Computed values

1. MnCr4Te8 (R-3m): r²SCAN+rVV10 Drude plasma frequency 2.37 eV, rms Fermi velocity ⟨v_F²⟩^(1/2) 4.26 ×10⁵ m/s, ρ·λ 41.3 ×10⁻¹⁶ Ω m², minimum plasma frequency 1.86 eV, largest intraband plasma frequency 2.59 eV, product of resistivity and electron mean free path along the most favourable axis 34.3 ×10⁻¹⁶ Ω m²